Simulation summary

InAl3AsSb3 (Pmm2, #25) was studied in SOGGA11, where its volume of the conventional unit cell equals 232.2 Å³ and its number of formula units Z equals 1.

MnP-type IrSi (Pnma) was studied in r²SCAN, where its volume of the conventional unit cell equals 113.4 Å³, its number of atoms in the cell equals 8 and its volume per atom equals 14.17 Å³.

Within r²SCAN+rVV10, r-BS is found to have a unit cell volume (hexagonal axes) of 164.6 Å³ and a number of atoms in the cell of 12.

Within HSE06, LiGaZrSn2Ta2O13 (C2221, #20) is found to have a unit cell volume of 897.6 Å³ and a number of atoms in the cell of 80.

Within r²SCAN, Fe5Co2Ni3 intermetallic (C2/m, #12) is found to have a unit cell volume of 228.0 Å³ and a number of atoms in the cell of 20.

Within GGA-PBEsol, TaCo2Ni intermetallic (R-3m, #166) is found to have a volume of the unit cell (hexagonal axes, Z = 9) of 419.2 Å³.

Within r²SCAN, LaRhCu2 intermetallic (Pmmn, #59) is found to have a unit cell volume of 142.5 Å³ and a number of formula units Z of 2.

CsSiAsTe (P-1) was studied in r²SCAN, where its conventional cell volume (Z = 2) equals 298.7 Å³.

BiSbS3 (Pnma) was studied in PET-MAD-S 1.6+D3(BJ) (machine-learned potential), where its volume of the unit cell equals 493.2 Å³, its number of formula units Z equals 4 and its volume per atom equals 24.66 Å³.

the cesium potassium cadmium arsenide CsKCd2As2 (P-3m1, #164) was studied in PET-OMat-S+D3(BJ) (machine-learned potential), where its volume of the unit cell (6 atoms) equals 191.9 Å³.

Within r²SCAN, SnIn2 intermetallic (Fm-3m, #225) is found to have a cell volume V of 369.2 Å³ and a number of formula units Z of 4.

MgScZn2 intermetallic (Fm-3m, #225) was studied in HSEsol, where its unit cell volume equals 277.0 Å³ and its number of atoms in the cell equals 16.

Within r²SCAN+U, the strontium manganese technetium oxide Sr3MnTc2O9 (C2/c, #15) is found to have a conventional cell volume of 730.8 Å³, a number of atoms in the cell of 60 and a volume per atom of 12.18 Å³.

Within GGA-PBEsol, In3AlO6 (R3) is found to have a unit cell volume (hexagonal axes) of 347.0 Å³ and a number of atoms in the cell of 30.

SiSn (Pmm2) was studied in PET-OMAD-S (machine-learned potential), where its conventional cell volume equals 320.2 Å³ and its number of atoms in the cell equals 12.

Within r²SCAN+U, the potassium vanadium oxide KVO3 (Pbcm, #57) is found to have a volume of the unit cell of 313.2 Å³ and a number of formula units Z of 4.

Within r²SCAN+rVV10, NaGe2N3 (Cmc21) is found to have a cell volume of 290.4 Å³ and a number of formula units Z of 4.

Pb2CuO3 (Immm) was studied in GGA-PBEsol, where its volume of the unit cell equals 177.6 Å³, its number of formula units Z equals 2 and its volume per atom equals 14.80 Å³.

the uranium germanide UGe2 (Cmmm, #65) was studied in PET-OMat-S (machine-learned potential), where its volume of the unit cell (12 atoms) equals 243.5 Å³ and its volume per atom equals 20.29 Å³.

the platinum cobalt silicide Pt2Co3Si10 (R-3m, #166) was studied in PET-OMat-S (machine-learned potential), where its volume of the unit cell (hexagonal axes, Z = 3) equals 638.9 Å³.

the calcium chromium fluoride CaCrF5 (Immm, #71) was studied in r²SCAN, where its volume of the conventional unit cell equals 203.3 Å³ and its number of atoms in the cell equals 14.

Within optB86b-vdW, Ba2CuO2Br (R-3m, #166) is found to have a unit-cell volume (hexagonal axes) of 463.3 Å³ and a number of formula units Z of 3.

Within PET-OMat-S (machine-learned potential), LaMnSbO6 (P312, #149) is found to have a cell volume V (9 atoms) of 122.3 Å³.

Within GGA-PBEsol, the copper gallium aluminum telluride Cu2GaAlTe4 (I-4, #82) is found to have a conventional cell volume of 428.8 Å³, a number of atoms in the cell of 16 and a volume per atom of 26.80 Å³.